{"formula": "Na2 Pb1 Se1 Te1", "sg": "Cmcm", "xc": "r2SCAN+rVV10", "energy offset between the first and second valence bands [eV]": 0.93}
{"formula": "Bi4 Pb1 S7", "sg": "Cm", "xc": "r2SCAN+rVV10", "energy offset between the first and second valence bands [eV]": 0.22}
{"formula": "KTlIn2Cl8", "sg": "I-4", "xc": "r2SCAN+rVV10", "energy offset between the first and second valence bands [eV]": 0.49}
{"formula": "KYO2", "sg": "R-3m", "xc": "r2SCAN", "energy offset between the first and second valence bands [eV]": 0.00}
{"formula": "In1 S6 Sb3", "sg": "P2₁/m", "xc": "r2SCAN+rVV10", "energy offset between the first and second valence bands [eV]": 0.00}
{"formula": "C₂₆H₂₀N₂O₂S₄", "sg": "P-1", "xc": "r2SCAN+rVV10", "energy offset between the first and second valence bands [eV]": 0.63}
{"formula": "Na2 Np1 O6 Rb3", "sg": "C2/m", "xc": "r2SCAN", "energy offset between the first and second valence bands [eV]": 0.00}
{"formula": "Na1 O4 Rb1 S1", "sg": "P2₁/m", "xc": "r2SCAN", "energy offset between the first and second valence bands [eV]": 0.02}
{"formula": "As1 Nb2 Ru2 Sb1", "sg": "Pm", "xc": "r2SCAN", "energy offset between the first and second valence bands [eV]": 0.00}
{"formula": "C₂₀H₂₂Mo₂N₂O₈", "sg": "P-1", "xc": "r2SCAN+rVV10", "energy offset between the first and second valence bands [eV]": 0.21}
{"formula": "Sr3Te2Se", "sg": "Immm", "xc": "r2SCAN+rVV10", "energy offset between the first and second valence bands [eV]": 0.03}
{"formula": "Mg6HfO8", "sg": "Fm-3m", "xc": "r2SCAN", "energy offset between the first and second valence bands [eV]": 0.00}
{"formula": "La3 Rb4 S8 Tl1", "sg": "R-3m", "xc": "r2SCAN+rVV10", "energy offset between the first and second valence bands [eV]": 0.00}
{"formula": "Ba1 Sb2 Se4", "sg": "Cmcm", "xc": "r2SCAN+rVV10", "energy offset between the first and second valence bands [eV]": 0.24}
{"formula": "Sr₂NF (strontium nitride fluoride)", "sg": "Fd-3m", "xc": "r2SCAN", "energy offset between the first and second valence bands [eV]": 0.00}
{"formula": "Mo1 N3 Y1", "sg": "C2/c", "xc": "r2SCAN", "energy offset between the first and second valence bands [eV]": 0.13}